Computed values

[DFT-PBEsol] intermetallic NbV4Co5 (P4/mmm): conventional cell volume = 117.0 Å³, number of formula units Z = 1, volume per atom = 11.70 Å³
[hybrid DFT (HSE06)] CsK2F3 (P-3m1): unit cell volume (6 atoms) = 132.0 Å³
[DFT-PBEsol] FeRh4Ni (Pm): conventional cell volume = 77.13 Å³, number of atoms in the cell = 6
[DFT (r2SCAN)] Cd5Mg3S7Te (Cm): unit cell volume = 813.6 Å³, number of atoms in the cell = 32, volume per atom = 25.42 Å³
[HSE06+D3(BJ)] ZrSn2S2Se4 (P3m1): cell volume = 211.1 Å³, number of formula units Z = 1
[DFT (r2SCAN)] CuNi2TeO6 (P1): unit cell volume (10 atoms) = 104.1 Å³, volume per atom = 10.41 Å³
[DFT (r2SCAN)] PtTe5 (platinum telluride) (P21/m): cell volume V = 799.0 Å³, number of atoms in the cell = 24, volume per atom = 33.29 Å³
[PET-MAD-S 1.6 (machine-learned potential)] ScAl2GaN4 (Pmm2): unit cell volume = 92.88 Å³, number of atoms in the cell = 8